According to r²SCAN+rVV10, NaUCl<sub>4</sub> (C2/m) has a U-site μ<sub>spin</sub> magnitude (incl. SOC) of 2.57 Bohr magnetons and a net spin magnetic moment including spin–orbit interaction of 2.90 μB per formula unit. At the HSE level, NbPd<sub>6</sub>Cu (Amm2) ((010) in-plane biaxial strain of +1%) shows a density of states within about 0.4 eV of the Fermi energy of 0.474 states/eV per atom, a strain energy E<sub>s</sub> of 2.745 meV/atom and a mean in-plane stress (negative in compression) of 2.973 GPa.